Formula, Space group, Case, Method, "Largest eigenvalue of the κl tensor at room temperature (Peierls–Boltzmann equation, DFT-PBEsol) [W/mK]", "Smallest eigenvalue of κ_lat (PBEsol, phonon BTE, T = 300 K) [W/mK]", "Lattice thermal conductivity anisotropy κ_max/κ_min at room temperature (PBEsol, BTE)", "Orientation-averaged κph at room temperature with all elements monoisotopic, from PBEsol Boltzmann transport [W/mK]", "Phonon ⟨Γ/ω⟩ at room temperature (PBEsol, BTE) [%]", "Interband tunnelling share of κ_lat at room temperature (Boltzmann equation, PBEsol functional) [%]"
LaSeBr, Pnma, temperature: 300, PBEsol, 0.62, 0.56, 1.12, 0.58, 7.9, 35